Calculations on Sr3YIrO6 (R-3c) (at 300 K) with DFT (r2SCAN) yield a 100 × F_cubic/F_harmonic at classical thermal displacements of 15, a 100 × τ_4ph⁻¹/τ_total⁻¹ for heat-carrying modes of 5 and a percentage contribution of tunneling to thermal conductivity of 8.

Calculations on Ba2YbIrO6 (Fm-3m, no. 225) (evaluated at temperature T = 600 K) with DFT (r2SCAN) yield a 100 × F_cubic/F_harmonic at classical thermal displacements of 21, a 100 × τ_4ph⁻¹/τ_total⁻¹ for heat-carrying modes of 26 and a percentage contribution of tunneling to thermal conductivity of 11.

With r²SCAN+U, we obtain for Mn4Ta2O9 (P-3c1) (at 600 K) a 100 × F_cubic/F_harmonic at classical thermal displacements of 24, a 100 × τ_4ph⁻¹/τ_total⁻¹ for heat-carrying modes of 14 and a percentage contribution of tunneling to thermal conductivity of 31.

With r²SCAN+rVV10, we obtain for Sr6TeSe2S3 (C2/m, no. 12) (evaluated at temperature T = 600 K) a 100 × F_cubic/F_harmonic at classical thermal displacements of 25, a 100 × τ_4ph⁻¹/τ_total⁻¹ for heat-carrying modes of 12 and a percentage contribution of tunneling to thermal conductivity of 9.

With DFT (r2SCAN), we obtain for Ba5(BO3)3F (Pnma, no. 62) (evaluated at temperature T = 300 K) a 100 × F_cubic/F_harmonic at classical thermal displacements of 15, a 100 × τ_4ph⁻¹/τ_total⁻¹ for heat-carrying modes of 13 and a percentage contribution of tunneling to thermal conductivity of 40.

With DFT (r2SCAN), we obtain for Sr2ScAlO5 (Cmc21) (at 300 K) a 100 × F_cubic/F_harmonic at classical thermal displacements of 17, a 100 × τ_4ph⁻¹/τ_total⁻¹ for heat-carrying modes of 6 and a percentage contribution of tunneling to thermal conductivity of 7.

Calculations on neodymium disulfide (NdS2) (P21/c, no. 14) (evaluated at temperature T = 600 K) with DFT (r2SCAN) yield a 100 × F_cubic/F_harmonic at classical thermal displacements of 23, a 100 × τ_4ph⁻¹/τ_total⁻¹ for heat-carrying modes of 10 and a percentage contribution of tunneling to thermal conductivity of 13.

Calculations on trirutile LiFe2F6 (P42nm, no. 102) (evaluated at temperature T = 300 K) with r²SCAN+U yield a 100 × F_cubic/F_harmonic at classical thermal displacements of 23, a 100 × τ_4ph⁻¹/τ_total⁻¹ for heat-carrying modes of 10 and a percentage contribution of tunneling to thermal conductivity of 16.